Calculated properties

Formula	Symmetry	Method	Volume of the unit cell [Å³]	Number of atoms in the cell
MgH2MoO5	P-1	DFT (PBE)	220.2	18